crystal; symmetry; method; result
hexagonal V-Ir-Ga compound VIrGa; P-62m, no. 189; DFT-HSE06; theoretical electronic band gap 0.00 eV
orthorhombic CuMg2BS4; Pmn21, no. 31; DFT-HSE06; theoretical electronic band gap 3.65 eV
orthorhombic Ba-In-Ga compound BaIn3Ga; Cmcm, no. 63; DFT-r2SCAN; "volume-normalized absorption cross section of a small nanosphere in water (400–700 nm) 12 μm²/μm³; volume-normalized absorption cross section of a small nanosphere in water (700–1350 nm) 4.9 μm²/μm³"
cubic Ba-Pd-Cu-Zn compound Ba2PdCuZn6; Fm-3m, no. 225; DFT-r2SCAN; "volume-normalized absorption cross section of a small nanosphere in water (400–700 nm) 16 μm²/μm³; volume-normalized absorption cross section of a small nanosphere in water (700–1350 nm) 7.0 μm²/μm³"
cubic Cu6ScO8 (copper scandium oxide); Fm-3m, no. 225; DFT-r2SCAN; Curie-Weiss temperature θCW -138 K
tetragonal Cs3WF7 (cesium tungsten fluoride); P4/mbm, no. 127; r2SCAN+U shifted to the HSE06 gap; "theoretical absorption onset energy minus bandgap 3.79 eV; direct optical absorption onset E_onset at 10 μm⁻¹ 6.43 eV; 589 nm absorption coefficient due to k-conserving transitions 0.00 per μm; ideal solar cell efficiency η (thickness L = 0.5 μm, direct absorption) 0.1 %"
cubic Y-Ta-Fe compound YTaFe4; F-43m, no. 216; DFT-r2SCAN; "absorptive part of the interband relative permittivity at 3 eV 19; absorptive part of the interband relative permittivity at 5 eV 5.9"
C8H10Cl2MnN4O2; C2/c; r2SCAN+rVV10; electron effective mass m* 7.20 mₑ